According to r2SCAN with HSE06 band edges, a F_{O} center in ScNbO₄ (No. 30) (site 4c at 0.19 0.21 0.29, in the growth that favours it most) (remark: further charges may be stable) has a formation energy with the Fermi level at midgap of -0.98 eV. At the r2SCAN+U level, Li₃Ni₂Co₂O₈ (No. 2) shows a saturation magnetisation μ_0M_s of 0.088 T. According to r²SCAN, Pt₇In (No. 225) has a heat of formation of -0.2 eV atom⁻¹. According to r2SCAN+U, TiGeF6 (Fm-3m) (remark: has imaginary modes) has a clamped-ion dielectric permittivity ε(∞) of 2.77, a refractive index (RI) of 1.67, an optical birefringence of 0.000, an optical reflectivity at photon energies below E_g of 0.062, an electronic dipole polarizability of 12.2 Å³ per formula unit and a highest polar LO phonon frequency of 668 cm⁻¹.